Calculated properties

Task: estimate the MS1 result for a (010)-oriented Cd5S2SeTe2 surface (Cm, No. 8) (d_slab = 8.7 Å).
Answer: surface IP 5.7 eV

Task: estimate the r²SCAN+U result for a (100)-oriented Tl4SrMn3F12 surface (Im-3m, No. 229) (F termination above Tl4F2, from the bulk band edges).
Answer: surface IP 4.8 eV

Q: What does hybrid DFT (HSE06) give for a (110)-oriented C8H10Cl2MnN4O2 surface (C2/c, No. 15) (Cl termination above half a plane of H and H, from the bulk band edges)?
A: The surface IP is 6.6 eV.

Task: estimate the hybrid DFT (HSE06) result for a (100)-oriented cubic antiperovskite Ca3GeO surface (Pm-3m, No. 221) (half a plane of Ca2O termination above CaGe, from the bulk band edges) (remark: The ionisation energy lies outside the usual range, so it may be wrong).
Answer: surface IP 1.5 eV

Task: estimate the DFT (r2SCAN) result for the (011) surface of YScO3 (Ibca) (ending in Y2Sc2O6 over O, from the bulk band edges).
Answer: surface IP 5.2 eV

Q: What does DFT (r2SCAN) give for a (31-1)-oriented Ca2Zr3O8 surface (C2/m, No. 12) (O termination above O and ZrO, from the bulk band edges)?
A: The surface IP is 6.8 eV.

Q: What does r²SCAN+rVV10 give for a (10-11)-oriented RbYTe2 surface (P63/mmc, No. 194) (half a plane of Y termination above Rb, from the bulk band edges)?
A: The surface IP is 3.8 eV.

Q: What does hybrid DFT (HSE06) give for a (10-10)-oriented Rb2Se2 surface (P-62m, No. 189) (Rb termination above 2 Se, Rb and Rb2Se2, from the bulk band edges)?
A: The surface IP is 4.2 eV.

Task: estimate the hybrid DFT (HSE06) result for a (100)-oriented Rb2AgAuH6 surface (I4/mmm, No. 139) (d_slab = 11.7 Å).
Answer: surface IP 5.2 eV

Q: What does hybrid DFT (HSE06) give for a (101)-oriented SrCaSn surface (Pnma, No. 62) (SrSn termination above Sr, from the bulk band edges)?
A: The surface IP is 3.1 eV.

Task: estimate the hybrid DFT (HSE06) result for a (110)-oriented spinel MgSc2Se4 surface (Fd-3m, No. 227) (half a plane of Se termination above half a plane of Sc, half a plane of Se and MgScSe2, from the bulk band edges).
Answer: surface IP 6.4 eV

Task: estimate the hybrid DFT (HSE06) result for the (11-20) surface of MgScAlO4 (R3m) (ending in MgScAlO4 over MgScAlO4, from the bulk band edges).
Answer: surface IP 6.7 eV

Q: What does DFT (r2SCAN) give for a (100)-oriented RbHS surface (Cmcm, No. 63) (d_slab = 9.8 Å)?
A: The surface IP is 4.5 eV.

Q: What does hybrid DFT (HSE06) give for the (10-11) surface of CaMn2P2 (P-3m1) (ending in Mn over P, from the bulk band edges)?
A: The surface IP is 4.1 eV.

Task: estimate the DFT (r2SCAN) result for a (100)-oriented AgMgF5 surface (C2/c, No. 15).
Answer: surface IP 9.0 eV

Task: estimate the hybrid DFT (HSE06) result for a (10-11)-oriented Zn4Ta2O9 surface (P-3c1, No. 165) (O (out of 3 O) termination above Zn (out of Zn2Ta), O, 2 O, ZnTa (out of Zn2Ta), 2 O (out of 3 O) and Zn2Ta, from the bulk band edges).
Answer: surface IP 7.9 eV

Q: What does DFT (r2SCAN) give for a (11-20)-oriented wurtzite BP surface (BP termination above BP, from the bulk band edges)?
A: The surface IP is 5.0 eV.

Q: What does hybrid DFT (HSE06) give for the (001) surface of CaWO4 (P2/c) (ending in O over O, from the bulk band edges)?
A: The surface IP is 8.6 eV.

Task: estimate the hybrid DFT (HSE06) result for a (11-20)-oriented BeZn2Te3 surface (P3m1, No. 156) (d_slab = 6.3 Å).
Answer: surface IP 5.8 eV

Task: estimate the DFT (r2SCAN) result for a (001)-oriented La2CuS4 surface (P21/c, No. 14) (S termination above Cu, from the bulk band edges).
Answer: surface IP 5.8 eV

Q: What does hybrid DFT (HSE06) give for the (100) surface of GdMoO4Cl (C2/m) (ending in O over Cl and Mo, from the bulk band edges)?
A: The surface IP is 9.7 eV.

Q: What does hybrid DFT (HSE06) give for the (20-1) surface of SrRuO3 (Cm) (ending in SrO over 2 O, from the bulk band edges)?
A: The surface IP is 5.0 eV.

Task: estimate the hybrid DFT (HSE06) result for a (100)-oriented VNbO4 surface (Cmm2, No. 35) (d_slab = 6.6 Å).
Answer: surface IP 5.3 eV

Task: estimate the r²SCAN+U result for the (110) surface of Ba4MnSn3O12 (Im-3m) (ending in half a plane of O over Ba2Sn2O2, from the bulk band edges).
Answer: surface IP 6.7 eV

Task: estimate the SCAN+rVV10 result for a (100)-oriented HfZrSn2S8 surface (I-4m2, No. 119) (d_slab = 4.2 Å).
Answer: surface IP 6.1 eV

Q: What does hybrid DFT (HSE06) give for a (010)-oriented CuMg2(PO4)2 surface (P-1, No. 2) (half a plane of Cu termination above O, from the bulk band edges)?
A: The surface IP is 8.2 eV.

Q: What does hybrid DFT (HSE06) give for a (110)-oriented CdSO4 surface (Cmcm, No. 63) (O termination above S and 2 O, from the bulk band edges)?
A: The surface IP is 10.8 eV.

Q: What does N12-SX give for Mg substituting for P in a sheet of AgP2VS6 (1 in 4) (remark: not the ground state; doubtful)?
A: The IP is 6.3 eV.

Q: What does DFT (r2SCAN) give for the (10-14) surface of InAl(BO3)2 (R-3)?
A: The surface IP is 7.5 eV.

Q: What does hybrid DFT (HSE06) give for a (110)-oriented zinc-blende MgTe surface (MgTe termination above MgTe, from the bulk band edges)?
A: The surface IP is 6.4 eV.

Task: estimate the r²SCAN+U result for the (01-1) surface of Mn3Fe4V6O24 (P-1) (ending in O over half a plane of Mn2O2 and VO2, from the bulk band edges).
Answer: surface IP 6.6 eV

Task: estimate the hybrid DFT (HSE06) result for a (001)-oriented Ba2Ru7O18 surface (P-1, No. 2) (O termination above Ru, from the bulk band edges).
Answer: surface IP 6.2 eV